Simulation summary

Mn2GaCr3S8 (R-3m) by r2SCAN and PBEsol+U -> wavenumber of the highest-lying longitudinal polar phonon 381 cm^-1
LaGaO3 (120) with a TiN (001) overlayer by r2SCAN+rVV10 with HSE06 band edges -> n-type Schottky barrier 1.42 eV
Rb3AlS3 (C2/m) by r2SCAN+rVV10 -> DOS effective mass m_d* of the conduction band 0.37 m0, CB effective density of states at 300 K 5.6e+18 cm^-3, energy separation between the two lowest conduction bands 1.30 eV, hole effective mass m_h* 6.9 m0, hole DOS effective mass 5.6 m0, effective valence band density of states (300 K) 3.3e+20 cm^-3
B6C (R-3m) by r2SCAN -> magnetic moment 0.00 μ_B/atom
Sr0.5Ba0.5HfO3/PbSnO3 heterojunction, strained to PbSnO3 (001) by a dielectric-dependent hybrid + spin-orbit coupling -> valence band offset of Sr0.5Ba0.5HfO3 with respect to PbSnO3 -0.965 eV, computed bandgap of Sr0.5Ba0.5HfO3 6.009 eV, computed bandgap of PbSnO3 3.003 eV
ScHfCoCu (F-43m) by r2SCAN -> real part of the dielectric function at 633 nm -0.96, imaginary part of the relative permittivity at 633 nm 19
Ti4Co3Cu (Pmmm) by r2SCAN -> G-modulus 73.8 GPa, elastic modulus (E) 190 GPa, Poisson ratio (ν) 0.29, mass density 6.58 g/cc, bulk modulus (K) 152 GPa, elastic anisotropy index Aᵁ 0.44
SbO2F (Cc) by r2SCAN -> avg. on-site spring constant k of Sb 602 N/m, avg. on-site spring constant k of O 278 N/m, avg. on-site spring constant k of F 102 N/m
Mo2As3 (C2/m), -1.6% biaxial strain in the (001) plane by r2SCAN -> computed E_g 0.00 eV
Cd4Al6MoO16 (I-43m), small hole polaron by r2SCAN -> polaron stabilization energy 0.94 eV, trap level above the valence band edge 2.24 eV, lattice distortion energy 1.30 eV, hopping energy barrier E_hop 0.25 eV
CeFeSi (P4/nmm) by r2SCAN -> plasma frequency ω_p 2.00 eV, RMS Fermi velocity 1.76 ×10⁵ m/s, ρ_0λ product 24.3 ×10⁻¹⁶ Ω m², plasma frequency along the direction where it is lowest 1.33 eV, largest principal plasma frequency 2.26 eV, product of bulk resistivity and mean free path (ρ_0λ) along the optimal axis 18.1 ×10⁻¹⁶ Ω m²
SrPtCuZn (R3m) by HSEsol -> average DOS within approximately ±0.2 eV of the Fermi level 0.347 states/eV per atom, Fermi velocity averaged over the Fermi surface 6.943 10⁵ m/s